We ran r2SCAN meta-GGA on Pd8Cu2Sn in C2/m, No. 12 and found that its bulk modulus B0 is 174 GPa.
When Ba2MnZrSe5 in Cmc21, No. 36 is calculated with r²SCAN+rVV10, the bulk modulus B0 is 43 GPa.